compound  symmetry  system  theory  remark  result
Ti2Ru2CoCuAl2  P-4m2  P-4m2 order with 67% unlike pairs  SOGGA  -  density of states within about 0.4 eV of the Fermi level 0.404 states/eV per atom; energy relative to the P-4m2 order with 100% unlike pairs -25.83 meV/atom
Cs2NiRhS4  P2/m  3 + 3 superlattice  GGA-PBEsol  -  density of states within about 0.4 eV of the Fermi level 0.387 states/eV per atom; spin polarisation near the Fermi level 41.46 %; largest spin moment on one atom 0.641 μB
AgTlSe2  C2/m  -  r²SCAN+SOC  -  density of states within about 0.4 eV of the Fermi level 0.494 states/eV per atom
Ba2AuGa3Ge4  P-4m2  neutral V(Ga) defect (4-fold site), 30-atom supercell  HSEsol  -  density of states within about 0.4 eV of the Fermi level 0.285 states/eV per atom
Ir2CoPtSi2  P3m1  -  r²SCAN  -  density of states within about 0.4 eV of the Fermi level 0.402 states/eV per atom; spin polarisation near the Fermi level -19.77 %; largest spin moment on one atom 1.824 μB
SnGeSe3  P-31m  Sb(Sn) defect, on 1 of 6 sublattice sites  r²SCAN+rVV10  doubtful: the cells may differ in a second way, such as a distortion that only some of them made, so their differences needn't come from the stated change  density of states within about 0.4 eV of the Fermi level 0.288 states/eV per atom
B3N2As  P3m1  -  SOGGA  -  density of states within about 0.4 eV of the Fermi level 0.089 states/eV per atom
Y2RuAgC  P4/mmm  S(C) defect, on 1 of 6 sublattice sites  LDA  -  density of states within about 0.4 eV of the Fermi level 0.444 states/eV per atom
Pt5Cu7  Cmmm  on the lattice of Ni5Cu7  GGA-PBEsol  -  density of states within about 0.4 eV of the Fermi level 0.528 states/eV per atom; shear modulus (Hill average) 109.5 GPa; Young's modulus (Hill average) 306.5 GPa; Poisson's ratio (Hill average) 0.400; longitudinal speed of sound in a polycrystal 6.018 km/s; transverse speed of sound in a polycrystal 2.460 km/s
V5S8  C2/m  Ga(S) defect (site 2 of 3), 3.12% Ga-doped  GGA-PBEsol  -  density of states within about 0.4 eV of the Fermi level 0.656 states/eV per atom; spin polarisation near the Fermi level 14.71 %; net spin moment of the cell 5.169 μB; largest spin moment on one atom 1.434 μB
Ag4CuIn  Cm  neutral V(In) defect (12-fold site), 36-atom supercell  r²SCAN  -  density of states within about 0.4 eV of the Fermi level 0.276 states/eV per atom
Ca4Mg  I4/m  neutral Mg-on-Ca antisite, 25-atom cell  HSE06  -  density of states within about 0.4 eV of the Fermi level 0.831 states/eV per atom
Al4Ni3Ag  P-4m2  -  mBEEF  -  density of states within about 0.4 eV of the Fermi level 0.336 states/eV per atom
Hf3TiN4  Cmmm  -  GGA-PBEsol  -  density of states within about 0.4 eV of the Fermi level 0.363 states/eV per atom
SnGe7  I-42m  -  HSE06  -  density of states within about 0.4 eV of the Fermi level 0.363 states/eV per atom; highest zone-centre vibration of the computed cell 192.0 cm⁻¹
Mo3ZrSe8  P-3m1  -  GGA-PBEsol  -  density of states within about 0.4 eV of the Fermi level 0.566 states/eV per atom
Hf3Co6B3Si2Ge  Fmm2  biaxially strained by -0.75% in the (001) plane  GGA-PBEsol  -  density of states within about 0.4 eV of the Fermi level 0.516 states/eV per atom; energy relative to the unstrained cell 1.638 meV/atom; mean in-plane stress, positive in tension -3.090 GPa
Ca2ScRh7P3  I-4m2  neutral V(Rh) defect (site 2 of 4), 26-atom supercell  HSE12s  -  density of states within about 0.4 eV of the Fermi level 0.457 states/eV per atom
Ir6SnPb5  R32  -  r²SCAN  -  density of states within about 0.4 eV of the Fermi level 0.501 states/eV per atom; highest zone-centre vibration of the computed cell 177.8 cm⁻¹; energy of mixing from IrSn and IrPb in the P63/mmc structure -0.155 meV/atom
Ti2PS2  R-3m  Hf(Ti) defect, on 1 of 14 sublattice sites  rVV10  -  density of states within about 0.4 eV of the Fermi level 0.486 states/eV per atom
Sc6SnSi2Te3  C2/m  -  r²SCAN  -  density of states within about 0.4 eV of the Fermi level 0.223 states/eV per atom; highest zone-centre vibration of the computed cell 305.1 cm⁻¹; energy of mixing from Sc2SiTe and Sc2SnTe in the R-3m structure 6.979 meV/atom
Sc4AsTeSeS  Imma  Imma ordered phase, 50% dissimilar pairs  r²SCAN  -  density of states within about 0.4 eV of the Fermi level 0.463 states/eV per atom; energy relative to the P2/m order 0.873 meV/atom
Sn2GeSi11  P1  Ga(Sn) defect (next to 2 Si and 2 Sn), on 1 of 4 sublattice sites  GFN1-xTB (tight binding)  -  density of states within about 0.4 eV of the Fermi level 0.133 states/eV per atom
In5AlN4As2  P3m1  neutral As vacancy (next to 4 In), 36-atom cell  GGA-PBEsol  -  density of states within about 0.4 eV of the Fermi level 0.151 states/eV per atom
V8CdIr7  I4mm  middle pair  r²SCAN  -  density of states within about 0.4 eV of the Fermi level 0.893 states/eV per atom
Ru2Ni3PtAl6  P4/mmm  -  LDA  -  density of states within about 0.4 eV of the Fermi level 0.385 states/eV per atom
MgAlIn2  F222  -  r²SCAN  -  density of states within about 0.4 eV of the Fermi level 0.378 states/eV per atom; highest zone-centre vibration of the computed cell 210.7 cm⁻¹; energy of mixing from MgIn3 and MgAl3 in the I4/mmm structure 68.61 meV/atom
Ca2Pt7GaP3  I-4m2  neutral V(Pt) defect (site 1 of 4), 26-atom supercell  r²SCAN  -  density of states within about 0.4 eV of the Fermi level 0.326 states/eV per atom
BiTeSe4  P-1  -  rVV10  -  density of states within about 0.4 eV of the Fermi level 0.568 states/eV per atom
SrCaMgGa7  Pmm2  1:1 superlattice  GGA-PBEsol  -  density of states within about 0.4 eV of the Fermi level 0.257 states/eV per atom
TiPt4Pd3Si8  Pm  neutral V(Si) defect (site 7 of 8), 32-atom supercell  GGA-PBEsol  -  density of states within about 0.4 eV of the Fermi level 0.403 states/eV per atom
Cu2C3S3  P-1  Pd(Cu) defect (site 3 of 3), on 1 of 8 sublattice sites  GGA-PBEsol  -  density of states within about 0.4 eV of the Fermi level 0.265 states/eV per atom